Simulation summary

DFT (PBE) run on zinc-blende SiGe finished: unit cell volume = 179.0 Å³, number of formula units Z = 4, volume per atom = 22.38 Å³